Calculated properties

compound  symmetry  method  volume of the conventional unit cell (80 atoms) [Å³]
cubic La2O3  Ia-3, cubic  MACE-MPA-0 (a learned potential that was trained on PBE), at its own relaxed structure and not DFT's  1481